Simulation summary

- NiPd2Sb6 (P-31m): DFT (r2SCAN) ε$_1$ at 633 nm -10, Im(ε) at 633 nm 26
- Au$_2$BaGaZn (I$\bar{4}$m2): DFT (r2SCAN) ε$_1$ at 633 nm -11, Im(ε) at 633 nm 23